Q: What does r²SCAN give for Ti₄N in P2/m?
A: The unit-cell volume is 72.70 Å³ and the number of formula units Z is 1.

Q: What does SevenNet-l3i5 (machine-learned potential) give for ordered Ge₀.₅Sn₀.₅Te in P4/mmm?
A: The unit-cell volume (4 atoms) is 120.9 Å³.

Task: estimate the r2SCAN+rVV10 result for Ir3Sn2Sb in Cmcm.
Answer: unit-cell volume 462.7 Å³, number of formula units Z 4 and volume per atom 19.28 Å³

Task: estimate the r²SCAN result for CuNi₃Hf₄ in Pmm2.
Answer: unit-cell volume 129.9 Å³ and number of atoms in the cell 8

Task: estimate the r²SCAN result for Sc₃Ge₇ in Cmmm.
Answer: unit-cell volume (Z = 2) 362.4 Å³

Q: What does MACE-MPA-0+D3(BJ) (machine-learned potential) give for Bi₂O₃ in Fd3̄m?
A: The unit-cell volume (Z = 16) is 1416 Å³.

Q: What does MACE-MPA-0 (machine-learned potential) give for GaFe₃Sb₂ in P6/mmm?
A: The unit-cell volume (Z = 1) is 101.4 Å³.

Task: estimate the r²SCAN result for RbGeH3 in R3m.
Answer: unit-cell volume (hexagonal axes, 15 atoms) 315.5 Å³

Task: estimate the GGA-PBEsol result for ordered In₀.₅Al₀.₅P₀.₅As₀.₅ in R3m.
Answer: unit-cell volume (hexagonal axes, 12 atoms) 288.5 Å³

Task: estimate the MS-PBEl result for PbSnGa₂Sr₃ in Imm2.
Answer: unit-cell volume (14 atoms) 451.4 Å³

Q: What does MEAM (force field) give for CSi₄ in C2/m?
A: The unit-cell volume (20 atoms) is 318.0 Å³.

Q: What does r2SCAN+rVV10 give for C₄N₄Te in P2₁2₁2₁?
A: The unit-cell volume (36 atoms) is 567.4 Å³.

Task: estimate the GGA-PBEsol result for rutile SnO₂.
Answer: unit-cell volume (Z = 2) 73.13 Å³ and volume per atom 12.19 Å³

Task: estimate the optB88-vdW result for Ti6Zn2AlIn3 in I4mm.
Answer: unit-cell volume 416.0 Å³ and number of atoms in the cell 24

Task: estimate the r²SCAN result for VGe₂ in P6₂22.
Answer: unit-cell volume 130.0 Å³ and number of atoms in the cell 9

Q: What does PBE+D3(BJ) give for Na2H2PCl in Pm?
A: The unit-cell volume is 97.47 Å³, the number of atoms in the cell is 6 and the volume per atom is 16.24 Å³.

Task: estimate the PET-MAD-S 1.6 (machine-learned potential) result for B₃AlP₃As in P3m1.
Answer: unit-cell volume 112.9 Å³ and number of formula units Z 1

Q: What does r²SCAN give for Fe₅Te₄ in P4mm?
A: The unit-cell volume is 205.6 Å³ and the number of atoms in the cell is 9.

Q: What does r²SCAN give for BiCoTi in F4̄3m?
A: The unit-cell volume (12 atoms) is 214.6 Å³.

Task: estimate the optB88-vdW result for hexagonal TiZnO₃.
Answer: unit-cell volume (hexagonal axes, 30 atoms) 317.0 Å³

Task: estimate the revPBE result for FeCo₃ in Pm3̄m.
Answer: unit-cell volume (Z = 1) 45.76 Å³ and volume per atom 11.44 Å³

Task: estimate the r2SCAN+rVV10 result for Cs2Sc15In15Te32 in R-3m.
Answer: unit-cell volume (hexagonal axes, Z = 3) 5937 Å³

Q: What does PBE+U give for MnZr₂Li₂F₁₄ in C2/m?
A: The unit-cell volume (Z = 2) is 525.5 Å³.

Task: estimate the PET-MAD-S 1.6 (machine-learned potential) result for PtTe₅ in Cmmm.
Answer: unit-cell volume (Z = 2) 376.5 Å³